Computed values

* Al2 Au1 Co2 Ir1 Mn2 (space group No. 115): r2SCAN meta-GGA volume of the conventional unit cell 107.4 Å³, number of atoms in the cell 8, volume per atom 13.42 Å³
* NiAlIn (space group F-43m): MACE-MPA-0 (machine-learned potential) unit-cell volume 212.8 Å³, number of atoms in the cell 12
* Ge3 Ir4 La2 Zr1 (space group No. 115): r2SCAN meta-GGA cell volume V 194.3 Å³, number of atoms in the cell 10
* Cl2 Sb1 Te2 Y3 (space group No. 65): r2SCAN+rVV10 volume of the conventional unit cell (16 atoms) 498.2 Å³
* Mo1 Nb1 W4 (space group No. 12): HISS conventional cell volume (12 atoms) 191.0 Å³
* Al1 Ga5 N5 P1 (space group No. 8): PET-OMat-S (machine-learned potential) volume of the unit cell (24 atoms) 309.4 Å³, volume per atom 12.89 Å³
* Cr1 Mo7 O48 Ta16 (space group No. 2): r2SCAN+U cell volume 858.2 Å³, number of atoms in the cell 72, volume per atom 11.92 Å³
* B6 Co21 Ga2 (space group No. 225): r2SCAN meta-GGA unit cell volume 1123 Å³, number of atoms in the cell 116
* Cu1 K1 P2 S6 (space group No. 1): r2SCAN+rVV10 volume of the unit cell 215.4 Å³, number of formula units Z 1
* O4 Pt1 V1 (space group No. 113): r2SCAN+U volume of the unit cell 124.2 Å³, number of formula units Z 2, volume per atom 10.35 Å³
* B1 Mn1 (space group No. 63): r2SCAN meta-GGA conventional cell volume 66.73 Å³, number of formula units Z 4, volume per atom 8.341 Å³
* BaNiSi (space group P4/nmm): GGA-PBEsol cell volume (6 atoms) 154.5 Å³